Computed values

DFT (PBEsol) run on Al1 Au1 Ti1 (P6₃/mmc) finished: volume of the conventional unit cell (Z = 2) = 95.67 Å³, volume per atom = 15.94 Å³
r2SCAN meta-GGA run on Ca2 I1 N1 (R-3m) finished: cell volume V (hexagonal axes) = 273.2 Å³, number of atoms in the cell = 12
PET-OMAD-S (machine-learned potential) run on Al1 Si1 Ta1 (P3₂12) finished: volume of the conventional unit cell = 137.2 Å³, number of atoms in the cell = 9, volume per atom = 15.24 Å³
SevenNet-0 (machine-learned potential) run on Li2 Nb1 O6 Ta1 (I4mm) finished: cell volume V = 257.4 Å³, number of atoms in the cell = 20
r2SCAN meta-GGA run on In3 Ir2 Mg3 Rh1 (P-62m) finished: volume of the conventional unit cell (Z = 1) = 159.6 Å³
DFT-LDA run on Mn3 Rh1 (Pm-3m) (remark: doubtful: a missing or small moment may come from starting with too little spin, or none) finished: unit cell volume (Z = 1) = 43.80 Å³
r2SCAN meta-GGA run on Al1 Ir2 Zn1 (P4/mmm) finished: conventional cell volume (Z = 1) = 54.01 Å³
r2SCAN meta-GGA run on Ni2 S1 (C2/c) finished: volume of the conventional unit cell (Z = 4) = 150.7 Å³
r2SCAN+rVV10 run on Ca2 O6 Pb1 W1 (C2/m) finished: unit cell volume (20 atoms) = 281.1 Å³, volume per atom = 14.05 Å³
r2SCAN+D3(BJ) run on Sn4S7Te (P3m1) finished: unit-cell volume = 288.8 Å³, number of formula units Z = 1
PET-OMAD-S (machine-learned potential) run on LaAuO2 (R-3m) finished: volume of the conventional unit cell (hexagonal axes, 12 atoms) = 227.0 Å³, volume per atom = 18.92 Å³
HSE06 hybrid DFT run on Nb2MoO8 (Cm) finished: unit cell volume (22 atoms) = 306.0 Å³, volume per atom = 13.91 Å³
r2SCAN+rVV10 run on Bi1 F1 O6 P2 (C222₁) finished: unit-cell volume (40 atoms) = 544.8 Å³
r2SCAN meta-GGA run on Hf2 N2 Se1 (Immm) finished: volume of the conventional unit cell = 174.8 Å³, number of formula units Z = 2
r2SCAN+rVV10 run on C₈H₉NO₂ (P2₁/c) finished: unit cell volume = 685.6 Å³, number of formula units Z = 4, volume per atom = 8.570 Å³
r2SCAN meta-GGA run on Ca2 O6 Ru1 Sc1 (P2₁/c) finished: cell volume V = 236.6 Å³, number of atoms in the cell = 20
DFT (PBEsol) run on Li2 Na2 O4 Rh1 (C2/m) finished: cell volume (Z = 2) = 198.4 Å³
MS-PBEl run on molybdenum(III) chloride (MoCl₃) (Pm-3m) finished: unit cell volume (4 atoms) = 110.6 Å³
DFT (PBE) run on GdBN2 (R-3m) finished: volume of the unit cell (hexagonal axes) = 178.8 Å³, number of formula units Z = 3
r2SCAN+rVV10 run on Rb3NdBi2Se6 (C2/m) finished: unit cell volume (Z = 2) = 764.4 Å³
r2SCAN+rVV10 run on RhBr2Cl (Fddd) finished: cell volume (Z = 16) = 1572 Å³, volume per atom = 24.57 Å³
r2SCAN meta-GGA run on GdZrNbB6 (P63/mmc) finished: conventional cell volume (18 atoms) = 189.0 Å³
DFT (PBEsol) run on Co3 Fe1 Ni3 Pt1 (C2/m) finished: unit cell volume = 178.8 Å³, number of atoms in the cell = 16, volume per atom = 11.17 Å³
r2SCAN meta-GGA run on Cu2Nb4O11 (P1) finished: unit cell volume (Z = 1) = 211.6 Å³, volume per atom = 12.45 Å³